Compound & Symmetry & System & Theory & Remark & Result \\
\hline
GaMnPdZn & No. 216 & - & r2SCAN meta-GGA & - & unscreened plasma energy of the conduction electrons 6.64 eV; lowest bulk plasmon energy 14.09 eV; plasmonic quality factor −ε1/ε2 at 633 nm 0.40; solar absorptance of an opaque sample 40 %; light transmittance τv of a 10 nm layer 46 %; interband ε2 averaged over 800–2500 nm 9.5 \\
AuMgO2 & No. 65 & - & r²SCAN with spin–orbit coupling & The undoped crystal's own electrons and holes change the coefficient by 10 μV/K or more up to 10²⁰ per cm³ at 300 K, up to 10²⁰ at 600 K and up to 10²¹ at 900 K, and the second set's often at heavier doping and lower temperature too. Those values, of which some even have their sign reversed, hang on the overlap, and on giving electrons and holes the same relaxation time. r2SCAN can close a real gap. HSE06 gives these bands a gap of 0.37 eV & ni(300 K) 2.5e+20 cm⁻³; ni(600 K) 3.8e+20 cm⁻³; ni(900 K) 5.6e+20 cm⁻³ \\
MgPdSc & No. 107 & - & r2SCAN meta-GGA & - & Sc 3d partial density of states at the Fermi level per eV per Sc atom 0.53; Pd 4d partial density of states at the Fermi level per eV per Pd atom 0.10 \\
CNAS (Al3Ca3NbO14Si2) & - & Mg atom occupying an Al lattice site & r²SCAN with HSE06 band edges & - & PL FWHM (300 K, electron capture, initial charge 0) 0.88 eV \\